Computed values

crystal & symmetry & system & theory & remark & mean Fermi velocity ⟨v$_F$⟩ [10⁵ m/s] \\
\hline
AuPb & #11 & - & HSE06 & doubtful & 11.31 \\
platinum digermanide (PtGe$_2$) & #225 & keeping the PtSn$_2$ lattice & r2SCAN & doubtful & 7.756 \\
RuSi & Fm-3m & - & r2SCAN & doubtful & 3.726 \\
TiN & P63/mmc & at 1.5 GPa & r2SCAN & doubtful & 3.715 \\
L10 TiRh & - & - & HSE06 & - & 5.623 \\
SrMgAuGa & #160 & - & PBEsol & doubtful & 4.824 \\